According to r2SCAN meta-GGA, an isolated Sb solute atom in TiS (space group P-6m2) (remark: it replaces S) has a solution energy at the solubility limit of 1.63 eV and a solute relaxation volume of 13.5 Å³ per solute atom.